Calculations on C16H32In2N4 (space group P-1) with r2SCAN+rVV10 yield a shortest H–C distance of 1.08 Å, a shortest N–C distance of 1.36 Å and a shortest H–In distance of 1.74 Å.
With DFT (r2SCAN), we obtain for tetragonal intermetallic Sc₄Fe₃Ga₁₆ (space group #123) a shortest Fe–Ga distance of 2.35 Å, a dNN(Ga–Ga) of 2.56 Å and a shortest Sc–Ga distance of 2.91 Å.
With r2SCAN+rVV10, we obtain for monoclinic cesium silver gold telluride CsAg₂AuTe₂ (space group #12) a shortest Au–Te distance of 2.64 Å, a shortest Ag–Te distance of 2.79 Å and a shortest Cs–Te distance of 3.76 Å.
With DFT (r2SCAN), we obtain for monoclinic EuTiO₃Cl (space group #12) a shortest Ti–O distance of 1.84 Å, a shortest Eu–O distance of 2.20 Å and a shortest Eu–Cl distance of 2.94 Å.
With DFT (r2SCAN), we obtain for tetragonal potassium beryllium phosphide KBe₄P₃ (space group #123) a shortest Be–P distance of 2.15 Å and a shortest K–P distance of 3.38 Å.
Calculations on cubic intermetallic Ba₆Mg₁₅In₈ (space group #225) with DFT (r2SCAN) yield a shortest Mg–In distance of 3.09 Å, a dNN(Mg–Mg) of 3.13 Å and a shortest Ba–In distance of 3.51 Å.
Calculations on rhombohedral sodium lithium calcium fluoride NaLiCa₂F₆ (space group #146) with DFT (r2SCAN) yield a shortest Li–F distance of 2.03 Å, a shortest Na–F distance of 2.19 Å and a shortest Ca–F distance of 2.22 Å.
With r2SCAN+rVV10, we obtain for monoclinic potassium sodium mercury bromide KNaHgBr₄ (space group #11) a shortest Hg–Br distance of 2.58 Å, a shortest Na–Br distance of 2.92 Å and a shortest K–Br distance of 3.17 Å.
With DFT (r2SCAN), we obtain for rhombohedral CmAlH₆ (space group #166) a shortest Al–H distance of 1.72 Å and a dNN(Cm–H) of 2.34 Å.
Calculations on orthorhombic intermetallic Ti₄RhPd (space group #65) with DFT (r2SCAN) yield a shortest Ti–Pd distance of 2.70 Å and a shortest Ti–Rh distance of 2.70 Å.
With r2SCAN+rVV10, we obtain for tetragonal strontium cobalt ruthenium silicide Sr₂CoRuSi₂ (space group #115) a shortest Co–Si distance of 2.31 Å, a shortest Ru–Si distance of 2.31 Å and a shortest Sr–Si distance of 3.23 Å.
Calculations on La3Rh4As4 (space group Immm) with DFT (r2SCAN) yield a shortest Rh–As distance of 2.43 Å, a shortest La–As distance of 3.17 Å and a shortest La–Rh distance of 3.20 Å.